Simulation summary

Y2BNBr2 (Cm) by PBE+D3(BJ) => conventional cell volume (Z = 2) 258.3 Å³
Si6C3SnGe2 (Cm) by r2SCAN => conventional cell volume 396.6 Å³, number of formula units Z 2
geikielite (MgTiO3) (R-3) by PET-OMAD-S (machine-learned potential) => conventional cell volume (hexagonal axes) 305.8 Å³, number of formula units Z 6
intermetallic HfIr2Al3 (Pmc21) by r2SCAN => conventional cell volume 188.0 Å³, number of atoms in the cell 12
W2GeSi (Fm-3m) by MACE-MPA-0 (machine-learned potential) => conventional cell volume 239.3 Å³, number of formula units Z 4
zinc-blende CdSe (F-43m) by LDA => conventional cell volume 215.8 Å³, number of atoms in the cell 8
magnesium manganese hafnium oxide MgMn2HfO6 (R3) by r2SCAN => conventional cell volume (hexagonal axes, Z = 3) 321.9 Å³
Cu2Ga2SeS3 (C2) by HSE06 => conventional cell volume 315.3 Å³, number of atoms in the cell 16
HfPbGe2O8 (C2/m) by PET-OMAD-S (machine-learned potential) => conventional cell volume (24 atoms) 271.3 Å³, volume per atom 11.31 Å³
C10H17 (P-1) by HSE06+D3 => conventional cell volume (54 atoms) 419.0 Å³, volume per atom 7.760 Å³
ordered Ga0.5Al0.5Sb (Cm) by LDA => conventional cell volume 673.8 Å³, number of atoms in the cell 24
Sr3In2O5Se (P4/mmm) by HSE06 => conventional cell volume (11 atoms) 191.6 Å³
WMoS2Se2 (Pm) by PBE+D3(BJ) => conventional cell volume 223.6 Å³, number of formula units Z 2
barium hafnium telluride BaHfTe3 (Pnma) by HSEsol => conventional cell volume 664.6 Å³, number of atoms in the cell 20, volume per atom 33.23 Å³
gold cyanide (P6mm) by r²SCAN+rVV10 => conventional cell volume (3 atoms) 48.57 Å³
strontium tungsten oxide Sr3W2O9 (R-3m) by PBEsol => conventional cell volume (hexagonal axes, Z = 3) 531.0 Å³
MnIr6Ga5 (Immm) by r2SCAN => conventional cell volume (24 atoms) 332.4 Å³
intermetallic Pd3Ni5 (P4/mmm) by PET-OMat-S (machine-learned potential) => conventional cell volume (Z = 1) 100.7 Å³
gadolinium copper oxide GdCuO2 (R-3m) by PBEsol => conventional cell volume (hexagonal axes, Z = 3) 188.9 Å³
Hg6SSe5 (P3m1) by AM05 => conventional cell volume 349.1 Å³, number of formula units Z 1
Mg2SnGeO6 (R3) by SevenNet-l3i5 (machine-learned potential) => conventional cell volume (hexagonal axes, 30 atoms) 322.1 Å³
NaO (Cmce) by r²SCAN+D3(BJ)-ATM => conventional cell volume (16 atoms) 200.5 Å³
wurtzite MgTe (P63mc) by rev-vdW-DF2 => conventional cell volume (4 atoms) 136.1 Å³
calcium lead aluminum oxide CaPbAl4O8 (P21) by r2SCAN => conventional cell volume (Z = 2) 378.3 Å³
chromium palladium platinum nitride Cr6PdPtN2 (Fm-3m) by revTPSS => conventional cell volume (Z = 4) 438.8 Å³
yttrium cobalt silicide Y2Co3Si5 (C2/c) by PBE => conventional cell volume (Z = 4) 593.2 Å³
Sr4P2BrI (R-3m) by r2SCAN => conventional cell volume (hexagonal axes) 800.7 Å³, number of formula units Z 3
Sr2SO (P4/mmm) by vdW-DF-C09 => conventional cell volume 90.00 Å³, number of atoms in the cell 4, volume per atom 22.50 Å³
intermetallic ZrCr2Pd9 (P4/mmm) by PBEsol => conventional cell volume (12 atoms) 176.1 Å³
intermetallic Mg4Pt2Ag (R-3m) by r2SCAN => conventional cell volume (hexagonal axes, 21 atoms) 378.0 Å³
Sc6Co3As2P (C2) by r²SCAN+rVV10 => conventional cell volume 405.1 Å³, number of formula units Z 2
Na4SeO5 (I4) by PBEsol => conventional cell volume (Z = 2) 248.4 Å³